Computed values

formula	space group	case	theory	remark	theoretical energy band gap [eV]	experiment
Sn2S3Se	P-1	-3.6% biaxial strain in the (001) plane	mBJ	-	1.2	-
tetragonal Hg<sub>2</sub>MgSTe<sub>2</sub>	I-4m2	+1% biaxial strain in the (110) plane, other dimensions held	GAM	doubtful: the gap is so narrow that the bands may be crossed or inverted	0.1	-
Cs2SeF2Cl4	I4/mmm	+1.5% uniaxial strain along [110]	r2SCAN	-	2.8	-
CsRbCaH4	Cmcm	-	SCAN+rVV10	-	3.5	-
rhombohedral K<sub>2</sub>NaYCl<sub>6</sub>	R-3	-3% biaxial strain in the (0001) plane	LDA	-	5.1	-
monoclinic Al<sub>2</sub>Ga<sub>2</sub>N<sub>3</sub>As	Cm	-	HISS	doubtful	0.7	-
hexagonal Sr<sub>7</sub>Br<sub>2</sub>Cl<sub>12</sub>	P-6	-	r2SCAN+rVV10	-	5.4	-
triclinic Tl<sub>2</sub>BiAuBr<sub>6</sub>	P1	-	HSE06	-	3.1	-
orthorhombic SrSmGa<sub>3</sub>O<sub>7</sub>	Cmm2	-	HSE06	4f levels left out	5.0	-
Rb2TcCl5F	I4mm	-	HSE06	-	3.3	-
monoclinic Li<sub>3</sub>Pm<sub>2</sub>TbSe<sub>6</sub>	C2/m	-	HSE06	4f levels left out	2.2	-
tetragonal V<sub>5</sub>SbO<sub>15</sub>	P4/n	-	r2SCAN+rVV10	-	1.1	-
orthorhombic Ba<sub>3</sub>Sr<sub>9</sub>Bi<sub>4</sub>Br<sub>12</sub>	Pmmm	-	r2SCAN	-	1.4	-
monoclinic KYbBr<sub>3</sub>	Cm	-	HSE06	-	2.5	-
LiInTe2	P-3m1	+0.75% uniaxial strain along [11-20]	GW (G0W0 from HSE06)	-	0.9	unstrained LiInTe2 (tetragonal, I-42d): band gap = 1.5 eV (direct)
tetragonal Y<sub>2</sub>TaNbSi<sub>2</sub>	P-4m2	-	HSE06	-	0.0	-
monoclinic Na<sub>4</sub>AuBr<sub>2</sub>Cl	P2/m	-	HSE06	-	2.9	-
triclinic Tl<sub>2</sub>GeS<sub>3</sub>	P-1	-	r2SCAN+rVV10	-	1.7	band gap = 2.3 eV
tetragonal Zr<sub>2</sub>CuAs<sub>4</sub>	P-4m2	-1.5% biaxial strain in the (001) plane	HISS	-	0.0	-
ZrRu3C	Pm-3m	-	SOGGA	-	0.0	-
trigonal K<sub>2</sub>CuCoH<sub>6</sub>	P-3m1	(11-20) surface, 5.6 Å film	HLE17	-	2.4	-
triclinic NbSe<sub>2</sub>Cl<sub>2</sub>	P-1	atomically thin sheet, 1 layer	HSE06+D3	-	2.2	-
trigonal Ba<sub>3</sub>Mg<sub>2</sub>Cu<sub>2</sub>As<sub>4</sub>	P-3m1	-	vdW-DF3-opt1	-	0.2	-
monoclinic NiV(PO<sub>4</sub>)<sub>2</sub>	P2<sub>1</sub>/m	-	HSE06	-	2.9	-